tetragonal AuNiO2 (P-4m2, No. 115) was studied in DFT-PBEsol, where its unit-cell volume equals 94.37 Å³ and its number of atoms in the cell equals 8.

trigonal GaO3Si (P-31m, No. 162) was studied in DFT-HSE06, where its unit cell volume (10 atoms) equals 114.3 Å³.